First-principles data

Lu6WO12 (space group R-3, #148) was studied in r2SCAN, where its average self-force constant of Lu equals 251 N/m, its average self-force constant of W equals 550 N/m and its average self-force constant of O equals 205 N/m.
Within rev-vdW-DF2, Sc2AgGa (space group P4/mmm) (remark: doubtful) is found to have a Fermi-surface average of vF of 2.693 10⁵ m/s.